Simulation summary

We ran r2SCAN+rVV10 on YCl in P63mc and found that its conventional cell volume is 103.8 Å³ and its number of formula units Z is 2.